DFT results

Mg2C3 (Pnnm), N on C's site, site 4g at 0.21 0.88 0, in the growth that favours it most by r2SCAN with HSE06 band edges (remark: further charges may be stable) -> energy of formation for net charge +1 with the electron chemical potential at the VBM -0.23 eV, energy of formation for net charge -1 with the electron chemical potential at the VBM 4.02 eV
CuICl2 (P-1) by r2SCAN+rVV10 -> unsigned on-site spin magnetic moment (Cu, w/ SOC) 0.56 μB
rhombohedral K2Sn2O3 (R-3m) by DFT (r2SCAN) -> bulk modulus B 33 GPa
monoclinic PtSnSe4 (P2/m) by r2SCAN+rVV10 -> effective hole mass for density of states calculations 0.85 m_0, N_V (300 K) 2e+19 cm^-3, E(VB) − E(VB−1) 0.30 eV
trigonal Ba2CdF6 (P-3m1) by DFT (r2SCAN) -> mass density 5.824 g/cc, average nearest-neighbour interatomic distance 2.316 Å, a 6.160 Å, unit-cell edge length c 4.347 Å, mean distance d_avg of the 6 nearest atoms from the Cd site 2.212 Å
CdB5O7F3 (Cmc21) by DFT (r2SCAN) -> electric field gradient (EFG) V_zz at cadmium nuclei -2.84 ×10²¹ V/m², electric field gradient asymmetry η at the cadmium nucleus 0.79
Na2PbGeSe4 (Cm) by PBEsol+D3(BJ) -> hole conductivity effective mass (directional harmonic mean) 0.766 m_0
rhombohedral Ta2Mo2O11 (R-3m) by r2SCAN+rVV10 -> net spin moment 0.00 μB/atom
trigonal Na2Pd(OH)6 (P-3) by r2SCAN+rVV10 -> E_form -1.19 eV atom⁻¹
trigonal KTlSrCl6 (P-31c) by r2SCAN+rVV10 -> electric field gradient (EFG) V_zz at strontium nuclei 2.73 ×10²¹ V/m², electric field gradient asymmetry η at the strontium nucleus 0.00, Sr NQCC (absolute value) 20.1 MHz, position of the highest-frequency peak in the strontium NQR spectrum 3.35 MHz, electric field gradient (EFG) V_zz at chlorine nuclei 12.6 ×10²¹ V/m², electric field gradient asymmetry η at the chlorine nucleus 0.32
Sr5Bi3F (I4/mcm) by hybrid DFT (HSE06) -> theoretical band gap E_g 0.52 eV
ScTiCu4GaAl (P4/mmm), Ni substituting for Cu, 1 in 16 by DFT (PBEsol) -> density of electronic states g(E) within roughly 0.4 eV on either side of the Fermi level 0.341 states/eV per atom
C14H16MnN2O6 (P21/c) by r2SCAN+rVV10 shifted to the HSE06 gap -> n (E ∥ b, λ = 589 nm) 1.61, n(589 nm) at 15° from the a axis 1.72, principal refractive index at 589 nm (axis inclined 50° to c) 1.80
Ga4AlP5 (R3m) by DFT (PBEsol) -> hole conductivity effective mass (directional harmonic mean) 0.230 m_0, Hill shear modulus 51.42 GPa, aggregate Young's modulus Y (VRH) 128.5 GPa, C11 163.1 GPa, C12 51.53 GPa
Na2Li2SrP2 (R-3m) by DFT (PBEsol) -> lowest zone-center optical phonon frequency (negative if imaginary) 105.1 cm⁻¹
orthorhombic MoSSe (Pnma), on the lattice of ZrSSe by DFT (r2SCAN) -> average nearest-neighbour interatomic distance 2.535 Å, mean distance d_avg of the 7 nearest atoms from the Mo site 2.674 Å